Calculated properties

Within GGA-PBE, TaCo$_{2}$Be (Fm-3m, no. 225) is found to have a unit cell volume (16 atoms) of 189.8 Å³ and a volume per atom of 11.86 Å³.
Within MACE-MPA-0 (machine-learned potential), Ti$_{8}$AgAuGa$_{6}$ (I4/mmm, no. 139) is found to have a conventional cell volume (32 atoms) of 514.6 Å³.